Within DFT-PBEsol, Cu₂SrO₄ in I4₁/a is found to have a conventional cell volume of 332.1 Å³, a number of formula units Z of 4 and a volume per atom of 11.86 Å³.
monoclinic Cu2SiS3 in Cc was studied in DFT (r2SCAN), where its conventional cell volume equals 418.1 Å³ and its number of atoms in the cell equals 24.
Within rev-vdW-DF2, Ge₂C₃ in R3m is found to have a conventional cell volume (hexagonal axes) of 337.6 Å³, a number of atoms in the cell of 30 and a volume per atom of 11.25 Å³.
Ca5As7P in Cm was studied in DFT (r2SCAN), where its conventional cell volume equals 649.6 Å³, its number of formula units Z equals 2 and its volume per atom equals 24.98 Å³.